First-principles data

La2PdInO6 (P21/c) by DFT-r2SCAN -> electrons per atom (filled shells, In 5s) 0.5, band centre from the valence band top (filled shells, In 5s) -6.19 eV, electrons per atom (filled shells, In 5p) 0.7, band centre from the valence band top (filled shells, In 5p) -4.31 eV, electrons per atom (filled shells, O 2p) 4.8, band centre from the valence band top (filled shells, O 2p) -3.14 eV
BiCm3O3 (No. 12) by DFT-r2SCAN -> electrons per atom (filled shells, Cm 5f) 7.1, band centre from the valence band top (filled shells, Cm 5f) -3.75 eV, electrons per atom (filled shells, O 2p) 4.8, band centre from the valence band top (filled shells, O 2p) -5.53 eV
La2RhPt7P (Amm2) by DFT-r2SCAN -> electrons per atom (filled shells, Pt 5d) 8.9, band centre from the Fermi level (filled shells, Pt 5d) -3.44 eV, electrons per atom (filled shells, P 3p) 3.4, band centre from the Fermi level (filled shells, P 3p) -5.42 eV
Ac2CdN2Br2 (No. 12) by r2SCAN+rVV10 -> electrons per atom (filled shells, N 2p) 4.0, band centre from the valence band top (filled shells, N 2p) -0.88 eV, electrons per atom (filled shells, Br 4p) 5.4, band centre from the valence band top (filled shells, Br 4p) -3.10 eV
MgPt3In5 (No. 15) by DFT-r2SCAN -> electrons per atom (filled shells, Pt 5d) 9.1, band centre from the Fermi level (filled shells, Pt 5d) -3.42 eV, electrons per atom (filled shells, In 5s) 1.2, band centre from the Fermi level (filled shells, In 5s) -5.81 eV, electrons per atom (filled shells, In 5p) 2.0, band centre from the Fermi level (filled shells, In 5p) -3.45 eV
C4H8N4O2 (No. 2) by r2SCAN+rVV10 -> electrons per atom (filled shells, C 2p) 2.3, band centre from the valence band top (filled shells, C 2p) -6.03 eV, electrons per atom (filled shells, H 1s) 0.5, band centre from the valence band top (filled shells, H 1s) -7.58 eV, electrons per atom (filled shells, O 2p) 4.9, band centre from the valence band top (filled shells, O 2p) -4.10 eV
CsIOF4 (No. 62) by DFT-r2SCAN -> electrons per atom (filled shells, F 2p) 5.6, band centre from the valence band top (filled shells, F 2p) -2.52 eV
SmCdGa (P-62m) by DFT-r2SCAN -> electrons per atom (filled shells, Sm 5d) 2.3, band centre from the Fermi level (filled shells, Sm 5d) -2.08 eV, electrons per atom (filled shells, Cd 4d) 9.9, band centre from the Fermi level (filled shells, Cd 4d) -9.30 eV, electrons per atom (filled shells, Ga 4s) 1.3, band centre from the Fermi level (filled shells, Ga 4s) -6.38 eV
LaIr2GeP (No. 129) by DFT-r2SCAN -> electrons per atom (filled shells, Ge 4s) 1.3, band centre from the Fermi level (filled shells, Ge 4s) -9.35 eV, electrons per atom (filled shells, Ge 4p) 2.7, band centre from the Fermi level (filled shells, Ge 4p) -4.00 eV, electrons per atom (filled shells, P 3p) 3.4, band centre from the Fermi level (filled shells, P 3p) -5.45 eV
K2NaLaF6 (No. 14) by DFT-r2SCAN -> electrons per atom (filled shells, K 3p) 6.0, band centre from the valence band top (filled shells, K 3p) -9.53 eV, electrons per atom (filled shells, La 5d) 1.0, band centre from the valence band top (filled shells, La 5d) -1.27 eV, electrons per atom (filled shells, La 4f) 0.2, band centre from the valence band top (filled shells, La 4f) -0.50 eV
GeV3O9 (Cc) by r2SCAN+U -> electrons per atom (filled shells, Ge 4s) 0.5, band centre from the valence band top (filled shells, Ge 4s) -9.45 eV, electrons per atom (filled shells, Ge 4p) 0.8, band centre from the valence band top (filled shells, Ge 4p) -6.76 eV, electrons per atom (filled shells, V 3d) 2.9, band centre from the valence band top (filled shells, V 3d) -5.05 eV
CrMnFe2 (No. 216) by DFT-r2SCAN -> electrons per atom (filled shells, Cr 3d) 5.0, band centre from the Fermi level (filled shells, Cr 3d) -3.02 eV, electrons per atom (filled shells, Mn 3d) 5.7, band centre from the Fermi level (filled shells, Mn 3d) -2.65 eV, electrons per atom (filled shells, Fe 3d) 6.8, band centre from the Fermi level (filled shells, Fe 3d) -2.55 eV
LiBaCl3 (No. 221) by DFT-r2SCAN -> electrons per atom (filled shells, Ba 5p) 6.0, band centre from the valence band top (filled shells, Ba 5p) -11.31 eV, electrons per atom (filled shells, Cl 3p) 5.8, band centre from the valence band top (filled shells, Cl 3p) -1.31 eV
Ag4Te3 (No. 227) by r2SCAN+rVV10 -> electrons per atom (filled shells, Ag 4d) 9.8, band centre from the Fermi level (filled shells, Ag 4d) -4.04 eV, electrons per atom (filled shells, Te 5s) 1.8, band centre from the Fermi level (filled shells, Te 5s) -11.22 eV, electrons per atom (filled shells, Te 5p) 4.6, band centre from the Fermi level (filled shells, Te 5p) -2.54 eV
Rh2AuSi (P4/mmm) by DFT-r2SCAN -> electrons per atom (filled shells, Rh 4d) 8.4, band centre from the Fermi level (filled shells, Rh 4d) -2.85 eV, electrons per atom (filled shells, Au 5d) 9.7, band centre from the Fermi level (filled shells, Au 5d) -4.13 eV, electrons per atom (filled shells, Si 3p) 2.6, band centre from the Fermi level (filled shells, Si 3p) -5.20 eV
HgAuF5 (P-1) by r2SCAN+rVV10 -> electrons per atom (filled shells, Hg 5d) 9.9, band centre from the valence band top (filled shells, Hg 5d) -4.20 eV, electrons per atom (filled shells, Au 5d) 8.6, band centre from the valence band top (filled shells, Au 5d) -3.10 eV, electrons per atom (filled shells, F 2p) 5.6, band centre from the valence band top (filled shells, F 2p) -3.07 eV
Y2Pd4InSn (No. 164) by DFT-r2SCAN -> electrons per atom (filled shells, In 5p) 2.2, band centre from the Fermi level (filled shells, In 5p) -2.75 eV, electrons per atom (filled shells, Sn 5s) 1.4, band centre from the Fermi level (filled shells, Sn 5s) -7.90 eV, electrons per atom (filled shells, Sn 5p) 2.9, band centre from the Fermi level (filled shells, Sn 5p) -3.00 eV
BaPt4Au8 (No. 139) by DFT-r2SCAN -> electrons per atom (filled shells, Ba 5p) 6.0, band centre from the Fermi level (filled shells, Ba 5p) -13.03 eV, electrons per atom (filled shells, Pt 5d) 9.2, band centre from the Fermi level (filled shells, Pt 5d) -2.77 eV, electrons per atom (filled shells, Au 5d) 9.7, band centre from the Fermi level (filled shells, Au 5d) -4.05 eV
CeMn2UO8 (I-4) by r2SCAN+U -> electrons per atom (filled shells, Ce 5d) 1.4, band centre from the valence band top (filled shells, Ce 5d) -3.69 eV, electrons per atom (filled shells, Ce 4f) 0.8, band centre from the valence band top (filled shells, Ce 4f) -1.99 eV, electrons per atom (filled shells, Mn 3d) 4.9, band centre from the valence band top (filled shells, Mn 3d) -3.57 eV
TiNbIn (No. 12) by DFT-r2SCAN -> electrons per atom (filled shells, Ti 3d) 2.8, band centre from the Fermi level (filled shells, Ti 3d) -1.17 eV, electrons per atom (filled shells, Nb 4d) 4.4, band centre from the Fermi level (filled shells, Nb 4d) -1.48 eV, electrons per atom (filled shells, In 5s) 1.1, band centre from the Fermi level (filled shells, In 5s) -5.84 eV
K2YGaBr6 (R3) by r2SCAN+rVV10 -> electrons per atom (filled shells, Br 4p) 5.5, band centre from the valence band top (filled shells, Br 4p) -2.10 eV
C18H26Mo4N6O14 (P-1) by r2SCAN+rVV10 -> electrons per atom (filled shells, N 2p) 3.4, band centre from the valence band top (filled shells, N 2p) -4.54 eV, electrons per atom (filled shells, H 1s) 0.7, band centre from the valence band top (filled shells, H 1s) -4.58 eV, electrons per atom (filled shells, Mo 4d) 3.4, band centre from the valence band top (filled shells, Mo 4d) -4.17 eV
CuMnIn2Te4 (No. 121) by r2SCAN+rVV10 -> electrons per atom (filled shells, Cu 3d) 9.8, band centre from the Fermi level (filled shells, Cu 3d) -3.09 eV, electrons per atom (filled shells, Mn 3d) 5.4, band centre from the Fermi level (filled shells, Mn 3d) -4.03 eV, electrons per atom (filled shells, In 5s) 1.3, band centre from the Fermi level (filled shells, In 5s) -6.36 eV
Sc2Ti2Sn2N (No. 139) by DFT-r2SCAN -> electrons per atom (filled shells, Sc 3d) 1.8, band centre from the Fermi level (filled shells, Sc 3d) -2.12 eV, electrons per atom (filled shells, Ti 3d) 2.8, band centre from the Fermi level (filled shells, Ti 3d) -2.17 eV, electrons per atom (filled shells, Sn 5s) 1.4, band centre from the Fermi level (filled shells, Sn 5s) -8.04 eV
Sc3Ni4Ga2 (No. 12) by DFT-r2SCAN -> electrons per atom (filled shells, Sc 3d) 1.8, band centre from the Fermi level (filled shells, Sc 3d) -2.17 eV, electrons per atom (filled shells, Ni 3d) 8.9, band centre from the Fermi level (filled shells, Ni 3d) -2.12 eV, electrons per atom (filled shells, Ga 4s) 1.3, band centre from the Fermi level (filled shells, Ga 4s) -7.26 eV
Sr2ZnGa (No. 11) by DFT-r2SCAN -> electrons per atom (filled shells, Zn 3d) 10, band centre from the Fermi level (filled shells, Zn 3d) -7.35 eV, electrons per atom (filled shells, Ga 4s) 1.7, band centre from the Fermi level (filled shells, Ga 4s) -5.84 eV, electrons per atom (filled shells, Ga 4p) 3.6, band centre from the Fermi level (filled shells, Ga 4p) -1.31 eV
CaIrPtGa2 (No. 129) by DFT-r2SCAN -> electrons per atom (filled shells, Ir 5d) 8.2, band centre from the Fermi level (filled shells, Ir 5d) -2.42 eV, electrons per atom (filled shells, Pt 5d) 9.1, band centre from the Fermi level (filled shells, Pt 5d) -3.69 eV, electrons per atom (filled shells, Ga 4s) 1.3, band centre from the Fermi level (filled shells, Ga 4s) -6.94 eV
Nd2Re3Si5 (No. 128) by DFT-r2SCAN -> electrons per atom (filled shells, Nd 5d) 2.4, band centre from the Fermi level (filled shells, Nd 5d) -2.84 eV, electrons per atom (filled shells, Re 5d) 6.2, band centre from the Fermi level (filled shells, Re 5d) -2.64 eV, electrons per atom (filled shells, Si 3p) 2.7, band centre from the Fermi level (filled shells, Si 3p) -3.85 eV
ScRhCuSi2 (No. 119) by DFT-r2SCAN -> electrons per atom (filled shells, Si 3p) 3.1, band centre from the Fermi level (filled shells, Si 3p) -3.94 eV
C13H9ClO2 (No. 2) by r2SCAN+rVV10 -> electrons per atom (filled shells, C 2p) 2.8, band centre from the valence band top (filled shells, C 2p) -4.33 eV, electrons per atom (filled shells, H 1s) 0.7, band centre from the valence band top (filled shells, H 1s) -5.30 eV, electrons per atom (filled shells, O 2p) 4.5, band centre from the valence band top (filled shells, O 2p) -3.85 eV
Sc(NH3)Cl3 (No. 2) by r2SCAN+rVV10 -> electrons per atom (filled shells, Cl 3p) 5.5, band centre from the valence band top (filled shells, Cl 3p) -1.34 eV
La2PdCuGe2 (No. 187) by DFT-r2SCAN -> electrons per atom (filled shells, Cu 3d) 9.7, band centre from the Fermi level (filled shells, Cu 3d) -2.91 eV, electrons per atom (filled shells, Ge 4s) 1.4, band centre from the Fermi level (filled shells, Ge 4s) -8.27 eV, electrons per atom (filled shells, Ge 4p) 3.2, band centre from the Fermi level (filled shells, Ge 4p) -1.95 eV